Y2Ge2Bi (space group P4/mbm, no. 127) was studied in r2SCAN meta-GGA, where its reflectance (450 nm) equals 47 %, its reflectance (550 nm) equals 56 %, its reflectance (633 nm) equals 51 % and its reflectance (650 nm) equals 51 %.
Within r2SCAN meta-GGA, Mg3Pt (space group P6_3cm, no. 185) is found to have an electrons per atom (filled shells, Pt 5d) of 9.5 and a band centre from the Fermi level (filled shells, Pt 5d) of -3.43 eV.
Within HSE06 hybrid DFT, the (101) facet of barium molybdate (BaMoO4) (space group I4_1/amd, no. 141) (Ba termination above 2 O, from the bulk band edges) is found to have a surface electron affinity of 1.18 eV.
Zn4O3S (space group I-42m, no. 121) was studied in r2SCAN shifted to the HSE06 gap, where its refractive index at long wavelengths equals 2.10, its electronic permittivity equals 4.42, its refractive index at 589 nm equals 2.24, its birefringence at long wavelengths equals 0.026, its birefringence at 589 nm equals 0.049 and its onset of direct absorption at 1 per μm equals 2.36 eV.